Simulation summary

r2SCAN shifted to the HSE06 gap predicts that orthorhombic BaCu$_2$SiS$_4$ [I222] has a calculated onset above band gap of 0.75 eV, an onset of direct absorption at 10 per μm of 3.54 eV, a direct absorption at 589 nm of 0.00 per μm and an efficiency of an ideal solar cell 0.5 μm thick by direct absorption of 9.4 %.
DFT-r2SCAN predicts that 99Ru Mössbauer spectroscopy of hexagonal La$_2$RuIr$_3$ [P6$_3$/mmc] has an isomer shift against Ru metal (Ru) of -0.06 mm/s, a quadrupole coupling (Ru) of -0.30 mm/s, a field gradient Vzz (Ru) of -3.87 ×10²¹ V/m² and a field gradient's asymmetry (Ru) of 0.00.
r2SCAN with HSE06 band edges gives Eu on Mg's site in Mg6SeS5 [C2/m] (site 8j at 0.24 0.33 0.75) an emission width at 300 K (electron capture at charge +1) of 0.35 eV.
DFT-r2SCAN gives tetragonal Ca$_5$AgAu$_2$ [I4/mcm] a field gradient Vzz (Ag) of -2.98 ×10²¹ V/m² and a field gradient's asymmetry (Ag) of 0.00.
DFT-r2SCAN gives orthorhombic Mg$_2$SiSe$_4$ [Pnma] an elastic constant (C11) of 77.8 GPa, an elastic constant (C12) of 32.9 GPa, an elastic constant (C13) of 26.6 GPa, an elastic constant (C22) of 76.1 GPa, an elastic constant (C23) of 26.4 GPa and an elastic constant (C33) of 122 GPa.
DFT-r2SCAN gives monoclinic InP$_3$O$_9$ [Cc] a mean on site force constant (In) of 289 N/m, a mean on site force constant (P) of 1044 N/m and a mean on site force constant (O) of 402 N/m.
r2SCAN+rVV10 gives Tl5Mg3Br12 [P-62m] a daylight through a 10 nm film of 95 %, a width of hyperbolic range of 0.00 eV and a mean interband ε2 from 800 to 2500 nm of 1.7.
r2SCAN+rVV10 predicts that BSe [P-3m1] has a hole mass (in the ab plane) of 1.5 m_e and a hole mass (along c) of 0.26 m_e.
r2SCAN+rVV10 gives triclinic Rb$_4$MnAs$_2$S$_8$ [P$\bar{1}$] an electrons per atom (filled shells, As 4p) of 2.8, an electrons per atom (filled shells, S 3p) of 4.8 and a band centre from the valence band top (filled shells, S 3p) of -2.32 eV.
DFT-r2SCAN gives hexagonal Ti$_6$CoGe$_2$ [P$\bar{6}$2m] (remark: With all its spins parallel, the crystal lies 7.2 meV per spin above this order in r2SCAN, which is far less than in the model. So its spins don't follow the model, and none of these values can be relied on) a Curie Weiss temperature of -164 K.
r2SCAN+U and HSE06 predicts that monoclinic CoMnSc$_2$O$_6$ [P2$_1$/c] has an electronic permittivity of 5.61, an ionic permittivity of 15.7, a refractive index of 2.37, a birefringence of 0.097, a reflectance below the gap of 0.165 and an electronic polarisability of 14.5 Å³ per formula unit.
DFT-r2SCAN predicts that monoclinic Cu$_2$CdSnSeS$_3$ [Cm] (remark: without LO-TO splitting) has a highest zone-center phonon frequency of 334 cm⁻¹.
r2SCAN with HSE06 band edges predicts that a $\mathrm{Va_{Al}}$ center in alpha-AlF$_3$ [R$\bar{3}$c] (growth conditions giving the lowest defect formation energy) has a formation energy with Fermi level at valence band top (charge +2) of 4.94 eV, a formation energy with Fermi level at valence band top (charge 0) of 7.36 eV, a formation energy with Fermi level at valence band top (charge -1) of 10.33 eV, a formation energy with Fermi level at valence band top (charge -2) of 12.98 eV and a formation energy with Fermi level at valence band top (charge -3) of 19.50 eV.
DFT-PBEsol predicts that cubic Cs$_2$TeI$_6$ [Fm$\bar{3}$m] has a volume of 43.4 Å³ per atom.
r2SCAN+rVV10 shifted to the HSE06 gap gives trigonal RbPbScBr$_6$ [P$\bar{3}$1c] an onset of direct absorption at 1 per μm of 4.29 eV, a calculated onset above band gap of 0.00 eV, an onset of direct absorption at 10 per μm of 4.29 eV, a direct absorption at 589 nm of 0.00 per μm and an efficiency of an ideal solar cell 0.5 μm thick by direct absorption of 0.0 %.
optB88-vdW predicts that Sr2P2O7 [C2/m] has a formation energy of -2.88 eV per atom.
DFT-r2SCAN predicts that cubic NiRhPdGa [F$\bar{4}$3m] has a states at the Fermi level of 0.97 per eV per atom.
DFT-r2SCAN gives the monoclinic Yb$_2$OS$_2$(010) surface [P2$_1$/c] (6.7-Å-thick slab) (remark: 4f levels left out) a surface ionization energy of 6.19 eV.
DFT-HSE06 predicts that triclinic Cu$_4$O(PO$_4$)$_2$ [P$\bar{1}$] has a sizes of the largest moments within atomic spheres (Cu) of 0.78 μB and a sizes of the largest moments within atomic spheres (O) of 0.19 μB.
DFT-r2SCAN gives tetragonal LaPd$_4$Ag$_2$ [I4/mmm] a mean Bader charge (La) of 1.63 e, a mean Bader charge (Pd) of -0.40 e and a mean Bader charge (Ag) of -0.01 e.
DFT-r2SCAN predicts that monoclinic Li$_2$P$_2$S$_6$ [C2/m] has an electrons per atom (filled shells, P 3p) of 2.8, an electrons per atom (filled shells, S 3p) of 4.6 and a band centre from the valence band top (filled shells, S 3p) of -2.42 eV.
DFT-r2SCAN gives orthorhombic Cu$_2$AuGe [Pnma] an electrons per atom (filled shells, Ge 4p) of 3.1 and a band centre from the Fermi level (filled shells, Ge 4p) of -4.20 eV.
DFT-r2SCAN gives tetragonal MgZr$_2$Al [P4/mmm] a width of hyperbolic range of 0.00 eV and a mean interband ε2 from 800 to 2500 nm of 34.
DFT-PBEsol gives tetragonal Fe$_4$IrRhSi$_2$ [P$\bar{4}$m2] a volume of 11.8 Å³ per atom.